r²SCAN run on Ti2Se3 (R-3c) finished: unit cell volume (hexagonal axes) = 622.0 Å³, number of formula units Z = 6
SevenNet-l3i5 (machine-learned potential) run on BaInGaO4 (Imma) finished: unit cell volume (Z = 4) = 429.6 Å³
r2SCAN+U+rVV10 run on PdCrCl6 (C2/m) finished: unit cell volume (32 atoms) = 725.1 Å³
GGA-PBEsol run on Ti8NiCu3 (P4/mmm) finished: unit cell volume (Z = 1) = 176.1 Å³, volume per atom = 14.67 Å³
B3LYP run on Ni2MnIn (Fm-3m) finished: unit cell volume = 232.6 Å³, number of formula units Z = 4
r²SCAN run on Heusler Pd2MnSb (Fm-3m) finished: unit cell volume = 267.8 Å³, number of atoms in the cell = 16
r²SCAN run on MoMnP (Pnma) finished: unit cell volume (Z = 4) = 153.6 Å³
r2SCAN+rVV10 run on Y2Ag2USe6 (P-1) finished: unit cell volume (11 atoms) = 293.4 Å³, volume per atom = 26.67 Å³
LDA run on PbPtO4 (I4_1md) finished: unit cell volume = 285.0 Å³, number of atoms in the cell = 24
r²SCAN run on La2AlCr2N5 (Cmcm) finished: unit cell volume (40 atoms) = 519.2 Å³, volume per atom = 12.98 Å³
r2SCAN+rVV10 run on CuHgZnBeAlTe5 (C2) finished: unit cell volume (Z = 4) = 1102 Å³, volume per atom = 27.54 Å³
HSE run on BeCdO2 (I-42d) finished: unit cell volume (16 atoms) = 165.7 Å³, volume per atom = 10.36 Å³